Simulation summary

| formula | symmetry | case | experiment | method | remark | result |
|---|---|---|---|---|---|---|
| Ba2(C3O3N3)(OCN) | No. 2 | - | - | r²SCAN | - | vibrational entropy (50 K) 31 J/(mol K); vibrational entropy (100 K) 88 J/(mol K); vibrational entropy (200 K) 186 J/(mol K); vibrational entropy (298 K) 262 J/(mol K); vibrational entropy (600 K) 431 J/(mol K); vibrational entropy (1000 K) 584 J/(mol K) |
| RbO2H2F | No. 113 | - | - | r²SCAN | - | isochoric heat capacity (50 K) 36.0 J/(mol K); isochoric heat capacity (100 K) 61.8 J/(mol K); isochoric heat capacity (200 K) 81.6 J/(mol K); isochoric heat capacity (298 K) 91.8 J/(mol K); isochoric heat capacity (600 K) 113.4 J/(mol K); isochoric heat capacity (1000 K) 127.8 J/(mol K) |
| ordered MgTe0.5Se0.5 | No. 156 | - | - | r²SCAN+rVV10 | - | isochoric heat capacity (50 K) 16.6 J/(mol K); isochoric heat capacity (100 K) 30.4 J/(mol K); isochoric heat capacity (200 K) 42.8 J/(mol K); isochoric heat capacity (298 K) 46.4 J/(mol K); isochoric heat capacity (600 K) 49.0 J/(mol K); isochoric heat capacity (1000 K) 49.6 J/(mol K) |
| YAgS2 | P-3m1 | element: Ag | - | r²SCAN+rVV10, harmonic | - | ratio of the lowest phonon gap's upper edge to its lower (1 if there is no gap) by r2SCAN 1.08; zero-point energy by r2SCAN 30.3 meV per atom; vibrational entropy at 298 K by r2SCAN 148.0 J/(mol K); mean frequency of Ag's vibrations by r2SCAN 55 cm⁻¹; mean force constant of Ag by r2SCAN 25 N/m; root-mean-square displacement of Ag along one axis at 0 K by r2SCAN 0.0596 Å |
| BaCu2Zn | No. 166 | - | - | r²SCAN | - | energy above hull 0.0 meV/atom; cohesive energy 2.95 eV/atom; states at Fermi level 0.60 per eV per atom; unenhanced Sommerfeld coefficient 5.68 mJ/(mol K²); density 6.14 g/cm³ |
| CeAgAu | No. 187 | - | - | r²SCAN | - | energy above hull 18 meV/atom; cohesive energy 3.96 eV/atom; states at Fermi level 0.94 per eV per atom; unenhanced Sommerfeld coefficient 6.63 mJ/(mol K²); density 10.44 g/cm³; formation energy with spin-orbit coupling -0.549 eV/atom |
| PtBiSb | No. 198 | - | - | r²SCAN | - | energy above hull 12 meV/atom; cohesive energy 3.89 eV/atom; states at Fermi level 0.18 per eV per atom; unenhanced Sommerfeld coefficient 1.29 mJ/(mol K²); density 11.94 g/cm³; formation energy with spin-orbit coupling -0.341 eV/atom |
| Ag2CrO2 | No. 164 | - | - | r²SCAN | - | energy above hull 8 meV/atom; cohesive energy 4.31 eV/atom; states at Fermi level 0.34 per eV per atom; unenhanced Sommerfeld coefficient 4.05 mJ/(mol K²); density 7.64 g/cm³ |
| Fe4CoAl5 | No. 123 | - | - | r²SCAN | - | energy above hull 15 meV/atom; cohesive energy 4.42 eV/atom; states at Fermi level 0.22 per eV per atom; unenhanced Sommerfeld coefficient 5.2 mJ/(mol K²); density 5.63 g/cm³ |
| Rh2PdGa2 | P4/mbm | - | - | r²SCAN | - | energy above hull 78 meV/atom; cohesive energy 4.68 eV/atom; states at Fermi level 0.39 per eV per atom; unenhanced Sommerfeld coefficient 4.55 mJ/(mol K²); density 10.47 g/cm³ |
| amorphous Si52Y28B20 oxynitride with 48% N | - | - | - | r²SCAN+rVV10 | a learned potential made the glass | vibrational entropy at 300 K 1.72 k_B per atom; zero-point energy 100 meV/atom |
| Mg3P2 | P-3m1 | - | Mg3P2 (Ia-3): standard entropy 77 J/(mol K) (298 K) | PBEsol | - | heat capacity at constant pressure at 300 K 113.90 J/(mol K); entropy at 298.15 K 129.40 J/(mol K); long-wavelength refractive index (mean over directions) 3.049 |